- layered perovskite Li<sub>2</sub>SrTa<sub>2</sub>O<sub>7</sub> (space group Cmcm): DFT (r2SCAN) VB1–VB2 splitting 0.00 eV
- Ag2 Cl2 I1 Tl1 (space group P2<sub>1</sub>/m): r²SCAN+rVV10 VB1–VB2 splitting 0.03 eV
- Cu1 Mg1 Na1 Se2 (space group P2/c): DFT (r2SCAN) VB1–VB2 splitting 0.17 eV
- C<sub>12</sub>H<sub>10</sub>Br<sub>2</sub>Te (space group I4<sub>1</sub>): r²SCAN+rVV10 VB1–VB2 splitting 0.12 eV
- Cd2 Cs2 O4 Sr1 (space group C2/m): DFT (r2SCAN) VB1–VB2 splitting 0.03 eV
- Rb2AgScI6 (space group Fm-3m): r²SCAN+rVV10 VB1–VB2 splitting 0.00 eV
- C6H34B20N2O2 (space group P-1): r²SCAN+rVV10 VB1–VB2 splitting 0.08 eV
- Ba2 F2 O1 (space group P4<sub>2</sub>/mcm): DFT (r2SCAN) VB1–VB2 splitting 0.00 eV
- As2 S1 Se2 (space group R-3m): r²SCAN+rVV10 VB1–VB2 splitting 0.79 eV
- Cs1 O8 Rh1 Se2 (space group P-3): DFT (r2SCAN) VB1–VB2 splitting 0.29 eV
- C<sub>14</sub>H<sub>13</sub>N<sub>3</sub>O<sub>2</sub> (space group P-1): r²SCAN+rVV10 VB1–VB2 splitting 0.00 eV
- Br8 In3 Sn1 Tl3 (space group R-3m): r²SCAN+rVV10 VB1–VB2 splitting 0.00 eV
- Sr3As2F (space group C2/c): r²SCAN+rVV10 VB1–VB2 splitting 0.00 eV
- Au1 Cl5 (space group Cmcm): r²SCAN+rVV10 VB1–VB2 splitting 0.00 eV
- BaPb2O2Te (space group P21/m): r²SCAN+rVV10 VB1–VB2 splitting 0.00 eV
- C<sub>21</sub>H<sub>15</sub>ClO<sub>2</sub>S (space group P-1): r²SCAN+rVV10 VB1–VB2 splitting 0.13 eV